DFT results

CuSi2P3 (Imm2) by PET-OMAD-S (machine-learned potential) → softest optical mode frequency at q = 0 (negative if unstable) 102.8 cm⁻¹, mean coefficient of linear thermal expansion at T = 300 K 4.551 ×10⁻⁶ K⁻¹, Grüneisen parameter at 300 K 0.715, heat capacity C_p at 300 K 124.38 J/(mol K), S(298.15 K) 134.52 J/(mol K)